Computed values

| crystal | symmetry | theory | result |
|---|---|---|---|
| PdPt3Al8 | Pm-3m | EAM (force field) | unit cell volume (12 atoms) 205.5 Å³; volume per atom 17.12 Å³ |
| Pb3Gd | R-3m | HSE06 | conventional cell volume (hexagonal axes, Z = 3) 346.3 Å³ |